SrTaNO₂ (Ima2) | HSE06 | computed lowest direct bandgap 1.801 eV [measured: SrTaNO2 (I4/mcm): optical gap = 2.1 eV (powder, diffuse reflectance onset)]
BeNa₂I₃Br (Cm), lattice fixed to that of BeAg₂I₃Br | PBEsol | computed lowest direct bandgap 3.743 eV
wolframite-type indium vanadate (P2/c), (100) biaxial strain, ε = -1% | PBE0 | computed lowest direct bandgap 3.838 eV
RbLiZnS₂ (C2/c) | r2SCAN+D3(BJ)-ATM | computed lowest direct bandgap 3.336 eV
In₃Al₂P₂Sb₃ (R3m), (0001) biaxial strain, ε = +3% | HSE06 | computed lowest direct bandgap 0.303 eV
Sr2AlNbO6 (Fm-3m), +2% biaxial strain in the (001) plane | PBE0 | computed lowest direct bandgap 5.098 eV
C₆H₁₈BGaO (P2₁/c) | r2SCAN+D3(BJ)-ATM (remark: doubtful: the cell isn't fully relaxed) | computed lowest direct bandgap 5.988 eV
Mg2Cd3STe4 (R3m) | HISS | computed lowest direct bandgap 2.083 eV
Pb₂GeTe₃ (Immm) | HSE06 | computed lowest direct bandgap 0.938 eV
AlAsSiSe (P3m1) | HSE06+D3(BJ) | computed lowest direct bandgap 2.291 eV
NaLuO₂ (P6₃/mmc), -2% [11̄00] uniaxial strain | B1WC | computed lowest direct bandgap 5.080 eV
InGaAl₂N₄ (C2/m) | PBEsol | computed lowest direct bandgap 2.113 eV